- PtS₂(0001) (P3̄m1)/La₂O₃(0001) (P3̄m1): r²SCAN+rVV10 interface separation energy 0.37 J/m2, shortest nearest-neighbour distance across the interface 3.03 Å, interface dipole Δ 0.14 eV
- BaZn₃Sn₄O₁₂ [Im3̄], tin on the zinc site (Sn(Zn)), in the growth that favours it most: r²SCAN with HSE06 band edges (remark: further charges may be stable) defect formation energy ΔHD,q (q = +2, EF = EV) -5.26 eV, defect formation energy ΔHD,q (q = +1, EF = EV) -2.34 eV
- CsLi₂SbS₄ [I4̄2m]: r²SCAN+rVV10 energy offset between the first and second valence bands 0.00 eV
- chalcopyrite MgGeSb₂, missing antimony atom (V(Sb)), in the growth that favours it most: r²SCAN+rVV10 with HSE06 band edges defect formation energy ΔHD,q (q = -1, EF = EV) 2.05 eV, defect formation energy ΔHD,q (q = -2, EF = EV) 3.02 eV, defect formation energy ΔHD,q (q = -3, EF = EV) 4.10 eV
- Np2MnIr3 [R-3m]: r²SCAN net magnetization 0.7 μB/atom
- Ta₇Mo [C2/m]: r²SCAN DOS at EF with SOC 1.04 per eV per atom
- MnInGaO4 [Imma]: r²SCAN+U (remark: may be too low, without LO-TO splitting) maximum phonon wavenumber 676 cm^-1
- Gd₂GeI₂ [P3̄m1], at 600 K: r²SCAN+rVV10 frequency at 50% cumulative lattice thermal conductivity for 100 nm grains 50 cm^-1, frequency at 90% cumulative lattice thermal conductivity for 100 nm grains 111 cm^-1
- VNi₃Pd₁₂ [P4/mmm]: r²SCAN + spin-orbit coupling μ_orb of V (spins ∥ c) -0.002 Bohr magnetons, V orbital moment for magnetization along the a axis 0.003 Bohr magnetons
- Zn(BH₄)₂ [I4₁22]: r²SCAN avg. Bader charge (Zn) 1.15 e, avg. Bader charge (B) 1.77 e, avg. Bader charge (H) -0.59 e
- Cs₂ZrCl₆(100) (Fm3̄m) contacted by ZrN(100) (Fm3̄m): r²SCAN+rVV10 with HSE06 band edges (remark: this method failed a lab check: a barrier's change between two metals on one substrate) n-type Schottky barrier 0.422 eV, p-type Schottky barrier 4.50 eV
- CdZnAsI [R3m]: HSE06 theoretical minimum direct band gap 1.06 eV, theoretical band gap with SOC 0.96 eV, theoretical lowest direct energy gap with spin–orbit effects 0.96 eV
- BaCdSbF [P4/nmm]: r²SCAN+rVV10 shifted to the HSE06 gap n⊥c (λ = 589 nm) 3.64, real part of the refractive index for E ∥ c at 589 nm 3.13
- KTaBr₆ [F4̄3m]: r²SCAN+rVV10 Vzz at the K nucleus 0.00 ×10²¹ V/m², Vzz at the Ta nucleus 0.00 ×10²¹ V/m², Vzz at the Br nucleus 19.1 ×10²¹ V/m², electric field gradient asymmetry η at the bromine nucleus 0.38, modulus of the bromine nuclear quadrupole coupling e²Qq/h 142 MHz, position of the highest-frequency peak in the bromine NQR spectrum 72.9 MHz
- Ca₂MgAg₄In₃ [P4̄m2]: HSE06 lowest zone-center optical phonon frequency (negative if imaginary) 40.04 cm^-1
- Zr₀.₅Hf₀.₅N [Fm3̄m], random substitutional alloy: r²SCAN formation energy -1.9 eV atom⁻¹
- AgAlCr4S8 [F-43m], at 300 K: r²SCAN cubic anharmonicity of the forces at classical thermal amplitudes as a percentage of the harmonic term 17, percentage contribution of four-phonon processes to the scattering of heat-carrying phonons 6, Wigner coherence term as a percentage of total κL 2
- LiThAlSi₂ [I4̄m2]: r²SCAN 3p orbital population per Si atom (occupied states) 3.0, occupied Si 3p band centre relative to EF -3.32 eV
- ordered Ba₀.₂Sr₀.₈Mg [P4/mmm]: r²SCAN imaginary dielectric function ε2 (interband only) at 3 eV 4.8, imaginary dielectric function ε2 (interband only) at 5 eV 1.6
- CsH₄F₅ [I4₁/a]: r²SCAN electron effective mass m* 0.60 m_0
- ordered GaSb₀.₂₅As₀.₇₅ [P4̄3m]: r²SCAN + spin-orbit coupling (remark: The undoped crystal's own electrons and holes change the coefficient by 10 μV/K or more up to 10¹⁸ per cm³ at 600 K and up to 10¹⁹ at 900 K, and the second set's often at heavier doping and lower temperature too. Those values, of which some even have their sign reversed, hang on the gap, and on giving electrons and holes the same relaxation time. r2SCAN usually makes a gap too narrow. HSE06 gives these bands a gap of 0.69 eV) intrinsic thermopower at 300 K -433 μV/K, intrinsic thermopower at 600 K -205 μV/K, intrinsic thermopower at 900 K -136 μV/K
- Zr₄C₂SbAs [P6̄m2]: SCAN density of electronic states g(E) within roughly 0.4 eV on either side of the Fermi level 0.439 states/eV per atom
- Sr₂LaNbO₆ [P2₁/c], negative charge carriers (e⁻): HSE06 + spin-orbit coupling Seebeck coefficient α for a doping density of 1e+18/cm³ at 900 K -731 μV/K, Seebeck coefficient α for a doping density of 1e+19/cm³ at 900 K -533 μV/K, Seebeck coefficient α for a doping density of 1e+20/cm³ at 900 K -341 μV/K, Seebeck coefficient α for a doping density of 1e+21/cm³ at 900 K -172 μV/K
- glassy Ga-Mg-In-Sn-O (cation ratio Ga:Mg:In:Sn = 37:29:28:6): r²SCAN+rVV10 (remark: a learned potential made the glass) ⟨Z*⟩ of Ga 2.89 e, ⟨Z*⟩ of In 3.15 e, ⟨Z*⟩ of Mg 2.07 e, ⟨Z*⟩ of O -2.01 e, ⟨Z*⟩ of Sn 3.92 e